Calculated properties

crystal & space group & system & theory & remark & result & measured \\
\hline
Ag9In4 with 3 of 16 In atoms replaced by Bi & - & - & r²SCAN & it fails the test of stability & volume change on formation from the elements -6.07 %; heat of formation -0.0187 eV/atom; energy with respect to the most stable combination of other phases 0.027 eV/atom & - \\
cubic iridium antimonide (IrSb2) & Pa-3, No. 205 & - & r2SCAN, harmonic & - & high-to-low edge ratio of the lowest-lying vibrational band gap at the r2SCAN level (1 if no gap opens) 1; zero-point energy (r2SCAN) 23.1 meV per atom; S_vib(298 K, r2SCAN) 119.4 J/(mol K) & - \\
Zn2Ga5 & C2/c & - & r²SCAN & - & convex hull distance ΔE_hull 95 meV per atom; cohesive energy (E_coh) 2.35 eV/atom; total density of states (TDOS) at EF 0.31 per eV per atom; bare electronic specific heat coefficient γ 5.11 mJ/(mol K²); density 6.63 g/cm³ & - \\
orthorhombic barium silver selenide (Ba4AgSe3) & Pmmm, No. 47 & - & r2SCAN+rVV10 & - & convex hull distance ΔE_hull 100 meV per atom; cohesive energy (E_coh) 4.28 eV/atom; total density of states (TDOS) at EF 0.59 per eV per atom; bare electronic specific heat coefficient γ 11.04 mJ/(mol K²); density 5.05 g/cm³ & - \\
Ni81B19 glass (at.%) & - & - & r²SCAN & a learned potential made the glass & lattice vibrational entropy at 300 K 3.10 k_B per atom; ZPE 47.6 meV per atom & - \\
monoclinic gold vanadium telluride (AuVTe4) & P2_1/c, No. 14 & - & r2SCAN+rVV10 & - & convex hull distance ΔE_hull 52 meV per atom; cohesive energy (E_coh) 3.38 eV/atom; total density of states (TDOS) at EF 0.34 per eV per atom; bare electronic specific heat coefficient γ 4.80 mJ/(mol K²); density 8.07 g/cm³; heat of formation with spin-orbit effects included -0.247 eV/atom & - \\
tetragonal Ti2IrCo2NiAl2 & P-4m2, No. 115 & - & PBEsol+DMFT & - & Sommerfeld coefficient γ 26.704 mJ/(mol K²) & - \\
HfVGa & P4/nmm & - & PBEsol+DMFT & - & Sommerfeld coefficient γ 7.884 mJ/(mol K²) & - \\
tetragonal intermetallic Sc2NbZn & P4/mmm, No. 123 & (110) facet, 4.3 Å film & PBEsol+DMFT & - & Sommerfeld coefficient γ 11.048 mJ/(mol K²) & - \\
ScNb2Ga2 & P4/mbm & - & r²SCAN & - & convex hull distance ΔE_hull 113 meV per atom; cohesive energy (E_coh) 4.91 eV/atom; total density of states (TDOS) at EF 0.66 per eV per atom; bare electronic specific heat coefficient γ 7.80 mJ/(mol K²); density 6.98 g/cm³ & - \\
tetragonal hafnium vanadium germanide (HfVGe) & P4/nmm, No. 129 & - & r²SCAN & - & phonon entropy Sph(50 K) 6.3 J/(mol K); phonon entropy Sph(100 K) 25.8 J/(mol K); phonon entropy Sph(200 K) 63.0 J/(mol K); phonon entropy Sph(298 K) 89.4 J/(mol K); phonon entropy Sph(600 K) 139.5 J/(mol K); phonon entropy Sph(1000 K) 177.3 J/(mol K) & - \\
tetragonal strontium gold silicide (SrAu3Si) & I4mm, No. 107 & - & r²SCAN & - & convex hull distance ΔE_hull 19 meV per atom; cohesive energy (E_coh) 3.93 eV/atom; total density of states (TDOS) at EF 0.36 per eV per atom; bare electronic specific heat coefficient γ 4.20 mJ/(mol K²); density 11.01 g/cm³; heat of formation with spin-orbit effects included -0.599 eV/atom & - \\
NbV4Cr5 & P4/mmm & - & r²SCAN & - & convex hull distance ΔE_hull 84 meV per atom; cohesive energy (E_coh) 4.19 eV/atom; total density of states (TDOS) at EF 0.97 per eV per atom; bare electronic specific heat coefficient γ 22.9 mJ/(mol K²); density 6.95 g/cm³ & - \\
trigonal SrCuTeO6 & P-31m, No. 162 & - & PBEsol+DMFT & - & Sommerfeld coefficient γ 28.773 mJ/(mol K²) & - \\
monoclinic intermetallic Au3In2Ga & C2/c, No. 15 & - & r²SCAN & - & convex hull distance ΔE_hull 60 meV per atom; cohesive energy (E_coh) 3.18 eV/atom; total density of states (TDOS) at EF 0.39 per eV per atom; bare electronic specific heat coefficient γ 5.46 mJ/(mol K²); density 11.72 g/cm³; heat of formation with spin-orbit effects included -0.199 eV/atom & - \\
rhombohedral intermetallic CuZnAl2 & R-3m, No. 166 & - & r²SCAN & - & convex hull distance ΔE_hull 107 meV per atom; cohesive energy (E_coh) 3.19 eV/atom; total density of states (TDOS) at EF 0.26 per eV per atom; bare electronic specific heat coefficient γ 2.44 mJ/(mol K²); density 5.30 g/cm³ & - \\
orthorhombic intermetallic LaPd4Al & Cmmm, No. 65 & - & PBEsol+DMFT & - & Sommerfeld coefficient γ 3.888 mJ/(mol K²) & - \\
γ′-Ni3Al & Pm-3m & +1.6% biaxial strain in the (001) plane & PBEsol+DMFT & - & Sommerfeld coefficient γ 21.796 mJ/(mol K²) & unstrained Ni3Al (Pm-3m): Sommerfeld coefficient = 35.732 mJ/(mol K²) \\
orthorhombic intermetallic Ta2NbW5 & Fmmm, No. 69 & - & PBEsol+DMFT & - & Sommerfeld coefficient γ 7.792 mJ/(mol K²) & - \\
tetragonal HfO2 & - & - & r²SCAN & - & frequency of the lowest Γ-point optical mode (negative values denote imaginary frequencies) 69.00 cm-1; directionally averaged linear coefficient of thermal expansion (CTE) at 300 K 10.05 10⁻⁶/K; in-plane (⊥ c) coefficient of linear thermal expansion at 300 K 8.413 10⁻⁶/K; αc at 300 K 13.31 10⁻⁶/K; thermodynamic Grüneisen parameter γth at 300 K 2.090; molar heat capacity at constant pressure and 300 K 57.48 J/(mol K) & HfO2 (monoclinic, P21/c): linear thermal expansion coefficient = 5.8 10⁻⁶/K (ceramic, mean up to the stated temperature), linear thermal expansion coefficient = 6.45 10⁻⁶/K (298 to 1973 K); HfO2 (phase not stated): linear thermal expansion coefficient = 6.5 10⁻⁶/K, heat capacity = 59.1 J/(mol K) \\
monoclinic iron silicide (Fe3Si4) & C2/m, No. 12 & (001) facet, 13.3 Å film & PBEsol+DMFT & - & Sommerfeld coefficient γ 37.359 mJ/(mol K²) & - \\
Mg2Co3Ge & P63/mmc & - & r²SCAN & - & convex hull distance ΔE_hull 40 meV per atom; cohesive energy (E_coh) 3.72 eV/atom; total density of states (TDOS) at EF 0.66 per eV per atom; bare electronic specific heat coefficient γ 9.42 mJ/(mol K²); density 5.99 g/cm³ & - \\
orthorhombic intermetallic Ti5Mo & Cmmm, No. 65 & - & PBEsol+DMFT & - & Sommerfeld coefficient γ 22.998 mJ/(mol K²) & - \\
VNi5In & P4/mmm & - & r²SCAN & - & convex hull distance ΔE_hull 99 meV per atom; cohesive energy (E_coh) 4.43 eV/atom; total density of states (TDOS) at EF 0.34 per eV per atom; bare electronic specific heat coefficient γ 5.60 mJ/(mol K²); density 8.42 g/cm³ & - \\